Calculated properties

Zn4P6ON12 (I-43m, No. 217), temp. 600 K by r2SCAN => CV 3.09 MJ/(m³ K), 100 × F_cubic/F_harmonic at classical thermal displacements 15
MgMnP2O7 (C2), at 300 K by r2SCAN+U => CV 2.46 MJ/(m³ K), anharmonic phonon linewidth as a percentage of phonon frequency (weighted by heat capacity) 6.4
GaPO3S (P1, No. 1), temp. 600 K by r2SCAN => CV 2.18 MJ/(m³ K)
rhenium nitride tetrachloride (I4, No. 79), temp. 600 K by r2SCAN+rVV10 => CV 1.75 MJ/(m³ K)
lithium cyanamide (I4/mmm, No. 139), temp. 600 K by r2SCAN => CV 2.98 MJ/(m³ K), anharmonic phonon linewidth as a percentage of phonon frequency (weighted by heat capacity) 5.2
BeAlSiO4(OH) (P21/c, No. 14), temp. 300 K by r2SCAN => CV 2.67 MJ/(m³ K)
MgZrWO6 (P42nm, No. 102), temp. 300 K by r2SCAN => CV 2.67 MJ/(m³ K), 100 × F_cubic/F_harmonic at classical thermal displacements 14
argentojarosite (AgFe3(SO4)2(OH)6), temp. 300 K by r2SCAN+U => CV 2.52 MJ/(m³ K)
CsCuUS3 (Cmcm, No. 63), temp. 300 K by r2SCAN+rVV10 => CV 1.49 MJ/(m³ K)